Zr3SiO8 (I-42m), Er on Zr's site, site 2a at 0 0 0, in the growth that favours it most | r²SCAN with HSE06 band edges | charge-state +1 formation energy (EF at the VB maximum) 1.18 eV | charge-state 0 formation energy (EF at the VB maximum) 1.73 eV | charge-state -1 formation energy (EF at the VB maximum) 2.46 eV
Sc3Ga2Al2N7 (R3m) | HSE06 | calculated Eg (direct) 2.478 eV | directional harmonic mean hole mass ⟨1/mh*⟩⁻¹ 0.602 m₀
orthorhombic Fe₃B₄ (Immm) | r²SCAN | Fe 3d partial density of states at the Fermi level per eV per Fe atom 0.46 | B 2p partial density of states at the Fermi level per eV per B atom 0.088
Nb₂AlC in contact with AlN(0001) | r²SCAN | areal energy density of the interface 1.23 J m⁻²
tetragonal CaTi₂Ir₂ (I4/mmm), 2.5 GPa | HSE06 | lowest zone-center optical phonon frequency (negative if imaginary) 113.1 cm^-1
orthorhombic LaZn₄ (Cmcm) | r²SCAN | La 5d partial density of states at the Fermi level per eV per La atom 1.32 | La 4f partial density of states at the Fermi level per eV per La atom 0.093 | Zn 3d partial density of states at the Fermi level per eV per Zn atom 0.010
trigonal BaZrNb₂O₈ (P-3m1) | r²SCAN | Ba 5p electron count per atom (filled states) 6.0 | DOS-weighted average of E − E_VBM over occupied Ba 5p states -10.27 eV | Zr 4d electron count per atom (filled states) 1.7 | DOS-weighted average of E − E_VBM over occupied Zr 4d states -2.91 eV | Nb 4d electron count per atom (filled states) 2.7 | DOS-weighted average of E − E_VBM over occupied Nb 4d states -2.66 eV
orthorhombic Sr₄PtZn₃ (Pmm2) | r²SCAN | B0 31 GPa
rhombohedral BaSrSbBr (R3m) | SevenNet-0 (machine-learned potential) | shear modulus (VRH average) 9.08 GPa | Young's modulus (Voigt–Reuss–Hill average) 24.15 GPa | C11 43.28 GPa | C12 20.48 GPa | C13 17.06 GPa | C33 25.87 GPa
monoclinic FeCl₂·2H₂O (C2/m) | r²SCAN+U+rVV10 and HSE06 (remark: has imaginary modes) | ωLO,max 3629 cm^-1
tetragonal La₅InTe₄ (I4/m) | r²SCAN+rVV10 | nearest-neighbour bond length d(La–In) 3.20 Å | nearest-neighbour bond length d(La–Te) 3.24 Å
tetragonal CaPdZnSi₂ (I-4m2) | r²SCAN | average imaginary part of the interband relative permittivity (800–2500 nm) 20
schreibersite (Fe₂NiP) | r²SCAN+SOC | magnetic anisotropy energy density 0.22 MJ/m³ | magnetocrystalline anisotropy field μ₀H_A 0.44 T | magnetic hardness parameter √(K/(μ₀M_s²)) 0.42 | BH_max limit 288 kJ/m³ | magnetic polarization J (spin only) 1.26 T
α-quartz SiO₂, As_Si-Hf_Si | HSE06 | Eb (p-type limit, EF = Ev, isolated defects minus complex) 0.21 eV | Eb (EF = Ev + Eg/2, isolated defects minus complex) 0.21 eV | Eb (neutral pair from neutral constituents, isolated defects minus complex) 0.33 eV
orthorhombic Ti₂₀S₂₁ (Pmm2) | r²SCAN+D3 | energy relative to the most stable decomposition products 33 meV atom⁻¹ | total DOS at the Fermi energy 0.13 per eV per atom
orthorhombic MnCoNi₄ (Pmm2) | rev-vdW-DF2 | density of electronic states g(E) within roughly 0.4 eV on either side of the Fermi level 1.411 states/eV per atom | spin polarisation near the Fermi level -30.66 % | highest spin magnetic moment among all atomic sites 3.052 μ_B
pyrochlore Y₂Mn₂O₇, T/K = 600 | r²SCAN+U | lattice component of thermal conductivity (κl) 3.1 W/(m K) | lattice thermal conductivity κ_pure of isotopically pure material 3.1 W/(m K) | lattice thermal conductivity κL for 100 nm grains 2.5 W/(m K) | lattice heat diffusivity 0.89 mm²/s | CV 3.45 MJ/(m³ K) | heat-capacity-weighted anharmonic linewidth-to-frequency ratio in percent 4.9
hexagonal Ba₃ZnIr₂O₉ (P6₃/mmc) | r²SCAN | largest sphere-integrated spin magnetic moment 0.34 μ_B | energy of the lowest competing magnetic order relative to the lowest altermagnetic order -28 meV per magnetic atom
orthorhombic BaP₄Te₂ (Pnma), (001) face, Te-terminated, with P, P, BaTe and 2 P beneath | r²SCAN+rVV10 | directionally averaged tensile surface stress 0.0 N/m
K6InBi3 (P-1) | r²SCAN+rVV10 | K 3p electron count per atom (filled states) 6.0 | DOS-weighted average of E − E_VBM over occupied K 3p states -14.72 eV | In 5s electron count per atom (filled states) 1.3 | DOS-weighted average of E − E_VBM over occupied In 5s states -4.78 eV | In 5p electron count per atom (filled states) 1.9 | Bi 6s electron count per atom (filled states) 1.8
monoclinic C₁₃H₁₂N₄O₃S (P2₁/m) | r²SCAN+rVV10 shifted to the HSE06 gap | calculated blueshift of the absorption onset from the bandgap 0.12 eV | direct-transition absorption onset at α = 10 × 10⁴ cm⁻¹ 2.67 eV | direct optical absorption coefficient α at λ = 589 nm 0.00 per μm | ideal solar cell efficiency for a 0.5 μm thick absorber with direct absorption only 8.8 %
cubic BaIrP (P2₁3) | HSE06+SOC | intrinsic Seebeck coefficient at room temperature 6 μV K⁻¹ | intrinsic Seebeck coefficient at 600 K 9 μV K⁻¹ | intrinsic Seebeck coefficient at 900 K 11 μV K⁻¹
tetragonal TiCrRh₆ (P4/mmm) | r²SCAN | B0 244 GPa
orthorhombic Ta₃NbAu₆ (Amm2) | r²SCAN | formation energy from the elements -0.09 eV atom⁻¹
tetragonal HfAuGe₂ (P4/nmm) | r²SCAN | interband imaginary permittivity ε″ at 3 eV 17 | interband imaginary permittivity ε″ at 5 eV 9.5
tetragonal Ag₂WSe₄ (I-42m) | HSE06 | calculated band gap Eg 1.69 eV
orthorhombic Ti₂Co₃Ni₃ (Pmmm) | r²SCAN | average imaginary part of the interband relative permittivity (800–2500 nm) 29
spinel HgCr₂S₄ | PBEsol+DMFT at 600 K with a fixed double counting | smaller of the magnetic-ion shares of the valence and conduction band edge states in DMFT, taken as 0 when no gap exists or a wide band sets it 26 %
orthorhombic Sr₃InP₃ (Cmce) | r²SCAN+rVV10 | energy separation between the two highest valence bands 0.01 eV
tetragonal AgAl₃As₂Te₂ (P-4m2) | GGA-PBEsol (remark: doubtful) | mean clamped-ion dielectric constant 9.566 | direction-averaged n(0) 3.093
rhombohedral CaSn(BO₃)₂ (R-3), n-type carriers | r²SCAN+SOC | S (900 K, doping 1e+18 cm⁻³) -608 μV K⁻¹ | S (900 K, doping 1e+19 cm⁻³) -410 μV K⁻¹ | S (900 K, doping 1e+20 cm⁻³) -222 μV K⁻¹ | S (900 K, doping 1e+21 cm⁻³) -82 μV K⁻¹
tetragonal Pt₂AlGaGe₂ (P-4m2) | GGA-PBEsol | maximum phonon frequency at Γ (simulation cell) 273.6 cm^-1 | mixing energy relative to PtGaGe and PtAlGe in the F-43m structure -1.108 meV atom⁻¹